1. GdCrTeO6 in P-31c: r²SCAN+U bulk modulus B 158 GPa
2. P4/mbm Ta3B2(100) on P4/mmm TiAlN2(001) [rock salt (100)]: r²SCAN+rVV10 W_sep 2.79 J/m2, d_min (film–substrate) 2.10 angstrom, work function of Ta3B2 minus that of TiAlN2 1.66 eV
3. MgZnSn2O6 in R3: MACE-MPA-0 (machine-learned potential) minimum optical phonon frequency ω_min at the Γ point (imaginary modes negative) 113.1 cm^-1
4. Sr4AlTaO8 in Cmmm: r2SCAN effective electron mass in the b direction 0.76 m_e, electron effective mass along a 1.1 m_e, electron effective mass me* along the c direction 3.2 m_e
5. Ni4H3 in Cmmm: r2SCAN (remark: the magnetic order is undecided) magnetic moment 0.00 Bohr magnetons per atom
6. ZnIn2SnSb4 in I-42m, 600 K: r²SCAN+rVV10 median mean free path of heat carriers 94 nm, median speed of heat-carrying phonons 1.9 km/s, median relaxation time τ of the heat carriers 45 ps
7. VMn6Al5 in Immm: r2SCAN net magnetization 1.22 T, spin polarization at EF -36 %
8. AlVAsO6 in P42nm, at 300 K: r²SCAN+U 50% thermal conductivity accumulation frequency at 100 nm grain size 156 cm^-1, 90% thermal conductivity accumulation frequency at 100 nm grain size 364 cm^-1
9. YRuRhGe2 in I-4m2: r2SCAN Vzz at the Y nucleus -6.24 ×10²¹ V/m², ηQ(Y) 0.00, Vzz at the Rh nucleus 1.92 ×10²¹ V/m², ηQ(Rh) 0.00, Vzz at the Ge nucleus 5.06 ×10²¹ V/m², ηQ(Ge) 0.75
10. WFeIr6 in P4/mmm: PBEsol magnetic moment 0.00 Bohr magnetons per atom
11. Ca4MgSe5 in R-3m, holes: r²SCAN + spin-orbit coupling peak relaxation-time-normalized power factor at room temperature 4.7 ×10¹⁰ W/(m K² s), peak relaxation-time-normalized power factor at 600 K 10 ×10¹⁰ W/(m K² s), peak relaxation-time-normalized power factor at 900 K 18 ×10¹⁰ W/(m K² s)
12. Fr2KAmCl6 in Fm-3m: r²SCAN+rVV10 net magnetization 0.20 T